Within RPA+ on r2SCAN's orbitals, interstitial Na (Na(i)) diffusion in zinc-blende GaSb (singly positive) is found to have a migration barrier (in all three dimensions) of 0.92 eV.
Interstitial Li (Li(i)) diffusion in zinc-blende AlAs (singly positive) was studied in RPA+ on r2SCAN's orbitals, where its migration barrier (in all three dimensions) equals 0.69 eV.